Calculated properties

Calculations on C2H4LiO5P (P21/c) with r2SCAN+rVV10 yield a shortest H–O bond length of 1.01 Å, a shortest H–C bond length of 1.09 Å, a shortest C–O bond length of 1.22 Å, a shortest P–O bond length of 1.51 Å and a shortest Li–O bond length of 1.90 Å.
Calculations on C4H7NO6 (P21/c) with r2SCAN+rVV10 yield a shortest H–O bond length of 1.02 Å, a shortest H–N bond length of 1.03 Å, a shortest C–H bond length of 1.09 Å and a shortest C–O bond length of 1.22 Å.
Calculations on Gd6TcO12 (R-3) with r²SCAN yield a shortest Tc–O bond length of 1.94 Å and a shortest Gd–O bond length of 2.22 Å.
Calculations on BaCuInSn2 (Imm2) with r²SCAN yield a shortest Cu–Sn bond length of 2.63 Å, a shortest Cu–In bond length of 2.71 Å and a shortest Ba–Sn bond length of 3.58 Å.
Calculations on Zr2O (P-3m1) with r²SCAN yield a shortest Zr–O bond length of 2.32 Å.
Calculations on Na2ZrSnS4 (P2/m) with r²SCAN yield a shortest Zr–S bond length of 2.56 Å, a shortest Sn–S bond length of 2.80 Å and a shortest Na–S bond length of 2.82 Å.
Calculations on Ca4Cu3Si (Pmm2) with r²SCAN yield a shortest Cu–Si bond length of 2.34 Å, a minimum Cu–Cu interatomic distance of 2.39 Å, a shortest Ca–Cu bond length of 2.93 Å and a shortest Ca–Si bond length of 2.97 Å.
With r2SCAN+rVV10, we obtain for NaLiSnAs2 (C2/m) a shortest Li–As bond length of 2.55 Å, a shortest Sn–As bond length of 2.61 Å and a shortest Na–As bond length of 2.90 Å.
Calculations on NaZn(CO3)(OH) (Pc) with r²SCAN yield a shortest H–O bond length of 0.98 Å, a shortest C–O bond length of 1.28 Å, a shortest Zn–O bond length of 1.91 Å and a shortest Na–O bond length of 2.37 Å.
Calculations on Sc2GaTe (Cmcm) with r²SCAN yield a minimum Ga–Ga interatomic distance of 2.62 Å, a shortest Sc–Ga bond length of 2.76 Å and a shortest Sc–Te bond length of 2.92 Å.
Calculations on CaIr2Zn3 (P6/mmm) with r²SCAN yield a shortest Ir–Zn bond length of 2.53 Å and a shortest Ca–Ir bond length of 2.91 Å.
Calculations on RbPuSn2Br8 (P-1) with r2SCAN+rVV10 yield a shortest Sn–Br bond length of 2.70 Å, a shortest Pu–Br bond length of 2.81 Å and a shortest Rb–Br bond length of 3.26 Å.